Calculated properties

1. tetragonal BaLaMn2O5 in #123: r2SCAN+U reflectance (450 nm) 15 %, reflectance (550 nm) 11 %, reflectance (633 nm) 9 %, reflectance (650 nm) 8 %
2. orthorhombic Ir5Pt in #65: r²SCAN reflectance (450 nm) 75 %, reflectance (550 nm) 75 %, reflectance (633 nm) 75 %, reflectance (650 nm) 76 %
3. Sc2ZrCu3Al3 in Amm2: r²SCAN reflectance (450 nm) 57 %, reflectance (550 nm) 54 %, reflectance (633 nm) 55 %, reflectance (650 nm) 55 %
4. tetragonal ScRh4Ge6 in #121: r²SCAN reflectance (450 nm) 49 %, reflectance (550 nm) 49 %, reflectance (633 nm) 47 %, reflectance (650 nm) 47 %
5. orthorhombic Y4Ni3Al in #25: r²SCAN reflectance (450 nm) 54 %, reflectance (550 nm) 56 %, reflectance (633 nm) 59 %, reflectance (650 nm) 60 %
6. monoclinic BaAgGa in #12: r²SCAN reflectance (450 nm) 47 %, reflectance (550 nm) 47 %, reflectance (633 nm) 52 %, reflectance (650 nm) 52 %
7. orthorhombic Mg3Ag3Au2 in #47: r²SCAN reflectance (450 nm) 73 %, reflectance (550 nm) 88 %, reflectance (633 nm) 88 %, reflectance (650 nm) 88 %
8. tetragonal Zn5Al2 in #127: r²SCAN reflectance (450 nm) 84 %, reflectance (550 nm) 84 %, reflectance (633 nm) 85 %, reflectance (650 nm) 85 %
9. trigonal La2AgIn3 in #156: r²SCAN reflectance (450 nm) 52 %, reflectance (550 nm) 61 %, reflectance (633 nm) 57 %, reflectance (650 nm) 57 %
10. orthorhombic PdGeSe in #29: r²SCAN reflectance (450 nm) 54 %, reflectance (550 nm) 56 %, reflectance (633 nm) 56 %, reflectance (650 nm) 55 %
11. HfZr3N4 in R-3m: r²SCAN reflectance (450 nm) 83 %, reflectance (550 nm) 93 %, reflectance (633 nm) 95 %, reflectance (650 nm) 96 %
12. MgAu8Ge2 in C2/m: r²SCAN reflectance (450 nm) 66 %, reflectance (550 nm) 72 %, reflectance (633 nm) 75 %, reflectance (650 nm) 75 %
13. orthorhombic Pd3Cu2In in #65: r²SCAN reflectance (450 nm) 55 %, reflectance (550 nm) 60 %, reflectance (633 nm) 60 %, reflectance (650 nm) 61 %
14. SrPb2As2 in R-3m: r2SCAN+rVV10 reflectance (450 nm) 48 %, reflectance (550 nm) 44 %, reflectance (633 nm) 43 %, reflectance (650 nm) 42 %
15. VFe2Zn in P4/mmm: r²SCAN reflectance (450 nm) 56 %, reflectance (550 nm) 60 %, reflectance (633 nm) 61 %, reflectance (650 nm) 60 %
16. ZrRuRhAl in F-43m: r²SCAN reflectance (450 nm) 39 %, reflectance (550 nm) 43 %, reflectance (633 nm) 54 %, reflectance (650 nm) 54 %
17. MnBe2 in P63/mmc: r²SCAN reflectance (450 nm) 50 %, reflectance (550 nm) 52 %, reflectance (633 nm) 54 %, reflectance (650 nm) 55 %
18. orthorhombic Sc3Ag4Si4 in #71: r²SCAN reflectance (450 nm) 44 %, reflectance (550 nm) 48 %, reflectance (633 nm) 50 %, reflectance (650 nm) 50 %
19. monoclinic SrPd7Sb2P2 in #12: r²SCAN reflectance (450 nm) 43 %, reflectance (550 nm) 50 %, reflectance (633 nm) 56 %, reflectance (650 nm) 57 %
20. cubic LiMgPtGe in #216: r²SCAN reflectance (450 nm) 33 %, reflectance (550 nm) 12 %, reflectance (633 nm) 51 %, reflectance (650 nm) 59 %
21. orthorhombic Lu2Au in #62: r²SCAN reflectance (450 nm) 47 %, reflectance (550 nm) 52 %, reflectance (633 nm) 53 %, reflectance (650 nm) 53 %
22. rhombohedral LaYMg2Ag4 in #166: r²SCAN reflectance (450 nm) 47 %, reflectance (550 nm) 55 %, reflectance (633 nm) 59 %, reflectance (650 nm) 60 %
23. triclinic Au3Ge2Sb2 in #2: r²SCAN reflectance (450 nm) 82 %, reflectance (550 nm) 81 %, reflectance (633 nm) 83 %, reflectance (650 nm) 84 %
24. tetragonal SmRu2Ge2 in #139: r²SCAN reflectance (450 nm) 40 %, reflectance (550 nm) 45 %, reflectance (633 nm) 48 %, reflectance (650 nm) 48 %
25. tetragonal ScCoNi2C in #123: r²SCAN reflectance (450 nm) 43 %, reflectance (550 nm) 44 %, reflectance (633 nm) 46 %, reflectance (650 nm) 46 %
26. tetragonal Sc4Rh3Pd in #123: r²SCAN reflectance (450 nm) 28 %, reflectance (550 nm) 45 %, reflectance (633 nm) 56 %, reflectance (650 nm) 57 %
27. orthorhombic Pt2Al in #51: r²SCAN reflectance (450 nm) 58 %, reflectance (550 nm) 62 %, reflectance (633 nm) 65 %, reflectance (650 nm) 64 %
28. tetragonal Y5Pd2Sn in #140: r²SCAN reflectance (450 nm) 41 %, reflectance (550 nm) 51 %, reflectance (633 nm) 54 %, reflectance (650 nm) 54 %
29. monoclinic Pt3Zn8 in #12: r²SCAN reflectance (450 nm) 55 %, reflectance (550 nm) 52 %, reflectance (633 nm) 56 %, reflectance (650 nm) 58 %
30. tetragonal YTi4Ru5 in #123: r²SCAN reflectance (450 nm) 61 %, reflectance (550 nm) 58 %, reflectance (633 nm) 59 %, reflectance (650 nm) 59 %
31. tetragonal YZn6Ga2 in #123: r²SCAN reflectance (450 nm) 62 %, reflectance (550 nm) 63 %, reflectance (633 nm) 69 %, reflectance (650 nm) 69 %
32. tetragonal La2MgPt3Zn4 in #115: r²SCAN reflectance (450 nm) 41 %, reflectance (550 nm) 53 %, reflectance (633 nm) 63 %, reflectance (650 nm) 64 %